Calculated properties

PbCdSn2Se3S (space group Cm) by PET-MAD-S 1.6 (machine-learned potential) => volume of the conventional unit cell 424.1 Å³, number of atoms in the cell 16
monoclinic K1 S1 Tl1 (space group P2$_1$/m, No. 11) by PBEsol+D3(BJ) => volume of the conventional unit cell (6 atoms) 169.3 Å³
tetragonal Sn1 Ti2 Zn1 (space group I4/mmm, No. 139) by DFT-r2SCAN => volume of the conventional unit cell 136.2 Å³, number of formula units Z 2
HgIn2ThBr6 (space group P1) by r²SCAN+rVV10 => volume of the conventional unit cell (10 atoms) 332.8 Å³